Simulation summary

Formula	System	Theory	Cleavage energy [J/m^2]
24H-cadmium iodide	two-dimensional (2D) nanosheet, 1-layer	PBE+D3(BJ)	0.22